{"formula": "(100) Cu2Ni3 surface", "sg": "C2/m", "xc": "DFT (r2SCAN)", "remark": "on the NiCu side of (100), next to Ni", "r2SCAN activation energy for dissociation of adsorbed H2O [eV]": 0.55, "TS energy for H2O bond scission calculated with the r2SCAN meta-GGA [eV]": -0.03, "E_ads(dissociated H2O, adjacent fragments, r2SCAN) [eV]": -1.05}